Crystal & Symmetry & Case & Functional & Remark & Result \\
\hline
K3BiP2S8 & P212121 & - & r2SCAN+rVV10 & - & n(K 3p) per atom summed over filled states 6.0; mean energy of the filled potassium 3p states measured from the valence band edge -13.07 eV; n(Bi 6s) per atom summed over filled states 2.0; mean energy of the filled bismuth 6s states measured from the valence band edge -10.08 eV; n(Bi 6p) per atom summed over filled states 2.1; n(P 3p) per atom summed over filled states 2.8 \\
Al2BP2As & #119 & - & PBEsol & doubtful & one-third of the trace of the high-frequency dielectric tensor 10.38; directionally averaged long-wavelength refractive index 3.223 \\
PtNi3La2As4 & #115 & - & r2SCAN & - & N(E_F) 0.40 per eV per atom \\
AuRh2 & #164 & - & Eliashberg theory (on r2SCAN's linear response, with PBEsol's spin-orbit correction) & - & linear specific heat coefficient γ_el (r2SCAN, incl. any SOC correction) 10.61 mJ/(mol K²); T_c (anisotropic Eliashberg, r2SCAN, any SOC correction included) 0.3 K; electron-phonon mass enhancement parameter λ 0.38; superconducting transition temperature from isotropic Eliashberg theory 0.2 K; clean-limit London penetration depth (r2SCAN, with any spin-orbit correction) 36 nm; clean-limit coherence length (r2SCAN, with any SOC correction) 2148 nm \\
orthorhombic OsP2 (101)/tetragonal LaOF (001) & - & - & r2SCAN+rVV10 & - & ideal work of separation (W_sep) 0.956 J/m2; minimum interfacial distance 2.25 angstrom; interfacial dipole energy 0.238 eV \\
β-Si3N4 & P63/m & O on N's site next to interstitial O & PBE0 & the host may rearrange around O_N(-1); the host may rearrange around O_i(-2) & binding energy of the complex (O_N′ + O_i′′ ⇌ (O_N–O_i)′′′, > 0 is attractive) 0.15 eV \\
Mn3Ag2Br8 & #166 & - & r2SCAN+U+rVV10 & - & total magnetic moment per atom 0.00 μB/atom \\
GeInSbSe & #156 & - & r2SCAN+D3(BJ) & - & wavenumber of the lowest-lying optical phonon at the Brillouin zone centre (negative if imaginary) 42.47 cm⁻¹ \\
Bi2Zn2Sr & #69 & - & r2SCAN+rVV10 & - & average QTAIM atomic volume of Sr 21.8 Å^3; average QTAIM atomic volume of Zn 20.7 Å^3; average QTAIM atomic volume of Bi 35.5 Å^3 \\
Ag5Br2Cl5 & P-1 & - & HSE06 & - & computed E_g 0.00 eV \\
InLi3Na2O4 & #5 & - & PBEsol & - & G_H 28.04 GPa; VRH-averaged elastic modulus E 73.27 GPa; frequency of the highest optical mode at Γ in the computed cell 596.2 cm⁻¹; excess enthalpy over a mechanical mixture of C2/m Li5InO4 and C2/m Na5InO4 30.43 meV per atom; Voigt-Reuss-Hill Poisson ratio ν_VRH 0.307; longitudinal sound velocity v_l (polycrystalline) 5.518 km/s \\
In5NP4 & #160 & +3% uniaxial strain along [0001], other dimensions held & HISS & - & strain energy per atom 10.87 meV per atom; applied uniaxial stress (σ > 0 for tension) 5.037 GPa \\